[DFT (r2SCAN)] FeTi2O5 (Cmcm): mass density = 4.20 g/cc, energy relative to competing phases = 17 meV/atom, cohesive energy (E_coh) = 6.35 eV/atom